- Li5Mg3 (space group Cmmm): PBEsol mean bond length at the Li site for 12-fold coordination 3.105 Å